1. I4/mmm Li2CN2(101) on P3221 SiO2(01-11): r2SCAN+rVV10 with HSE06 band edges ΔEv (Li2CN2 relative to SiO2) 2.41 eV, ΔEc (Li2CN2 relative to SiO2) -0.538 eV